DFT results

* V2NaO4 (Cmcm): r²SCAN energy of the lowest non-ferromagnetic order relative to the ferromagnetic state -30 meV per magnetic atom